{"compound": "trigonal TiMoN2", "space_group": "P-3m1, No. 164", "method": "LAK", "cell volume [Å³]": 40.47, "number of formula units Z": 1}
{"compound": "monoclinic ZrSi2S6", "space_group": "P2_1/c, No. 14", "method": "r2SCAN+rVV10", "cell volume (72 atoms) [Å³]": 1678, "volume per atom [Å³]": 23.31}
{"compound": "tetragonal MgHg3Te4", "space_group": "I-42m, No. 121", "method": "r2SCAN+rVV10", "cell volume (16 atoms) [Å³]": 550.1}
{"compound": "rhombohedral Al2PbBr6", "space_group": "R3, No. 146", "method": "vdW-DF2", "cell volume (hexagonal axes, Z = 3) [Å³]": 980.2}
{"compound": "orthorhombic HfZr4CN4", "space_group": "Imm2, No. 44", "method": "DFT (PBEsol)", "cell volume (Z = 2) [Å³]": 238.2, "volume per atom [Å³]": 11.91}
{"compound": "monoclinic Cs2ZnGe3S8", "space_group": "P2_1/c, No. 14", "method": "HSEsol", "remark": "it relaxed far from the starting structure", "cell volume [Å³]": 1569, "number of formula units Z": 4, "volume per atom [Å³]": 28.02}
{"compound": "orthorhombic CsCu2Cl3", "space_group": "Cmcm, No. 63", "method": "r2SCAN+rVV10", "cell volume (24 atoms) [Å³]": 587.0, "volume per atom [Å³]": 24.46}
{"compound": "gray antimony (Sb)", "method": "DFT (PBEsol)", "cell volume (hexagonal axes) [Å³]": 177.0, "number of atoms in the cell": 6, "volume per atom [Å³]": 29.51}
{"compound": "face-centered cubic Pd", "method": "DFT (PBE)", "cell volume [Å³]": 61.86, "number of atoms in the cell": 4}
{"compound": "TiVFe2", "space_group": "Fm-3m", "method": "r2SCAN meta-GGA", "cell volume [Å³]": 210.2, "number of atoms in the cell": 16, "volume per atom [Å³]": 13.14}
{"compound": "monoclinic Sc2GaAl3N6", "space_group": "Cm, No. 8", "method": "MACE-MPA-0 (machine-learned potential)", "cell volume [Å³]": 290.6, "number of atoms in the cell": 24}
{"compound": "tetragonal Cu2BeI4", "space_group": "I-4, No. 82", "method": "r2SCAN+rVV10", "cell volume (Z = 2) [Å³]": 395.4, "volume per atom [Å³]": 28.24}
{"compound": "trigonal Li3ZrP2", "space_group": "P-3m1, No. 164", "method": "DFT (PBEsol)", "cell volume [Å³]": 83.58, "number of atoms in the cell": 6}
{"compound": "hexagonal Li3Nb2B6", "space_group": "P-6m2, No. 187", "method": "r2SCAN meta-GGA", "cell volume (Z = 1) [Å³]": 124.8}
{"compound": "Ti3AlN", "space_group": "Pm-3m", "method": "PET-OMat-S (machine-learned potential)", "cell volume (5 atoms) [Å³]": 70.40}
{"compound": "trigonal Co2NiSi6", "space_group": "P-3m1, No. 164", "method": "SevenNet-0 (machine-learned potential)", "cell volume [Å³]": 117.1, "number of formula units Z": 1}
{"compound": "orthorhombic Li2H4O2BrI", "space_group": "Pmm2, No. 25", "method": "SevenNet-0+D3(BJ) (machine-learned potential)", "cell volume [Å³]": 135.2, "number of atoms in the cell": 10, "volume per atom [Å³]": 13.52}
{"compound": "tetragonal RuNiAl2", "space_group": "P4/mmm, No. 123", "method": "PET-OMat-S (machine-learned potential)", "cell volume (Z = 1) [Å³]": 51.46, "volume per atom [Å³]": 12.86}
{"compound": "hexagonal Mg5AgAu3", "space_group": "P6_3/mcm, No. 193", "method": "r2SCAN meta-GGA", "cell volume (18 atoms) [Å³]": 327.4}
{"compound": "tetragonal PdSe", "space_group": "P4_2/m, No. 84", "method": "DFT (PBE)", "cell volume [Å³]": 327.8, "number of atoms in the cell": 16, "volume per atom [Å³]": 20.49}
{"compound": "tetragonal Y2Sc2CAs2", "space_group": "I4/mmm, No. 139", "method": "rVV10", "cell volume (14 atoms) [Å³]": 289.2}
{"compound": "cubic Tl2Mn2O7", "space_group": "Fd-3m, No. 227", "method": "r2SCAN+U", "cell volume (Z = 8) [Å³]": 975.9}
{"compound": "In3NP2", "space_group": "C222", "method": "r2SCAN meta-GGA", "cell volume (Z = 4) [Å³]": 526.1}
{"compound": "monoclinic MgCdZn2O4", "space_group": "Cm, No. 8", "method": "PBE+D3(BJ)", "cell volume [Å³]": 212.5, "number of formula units Z": 2}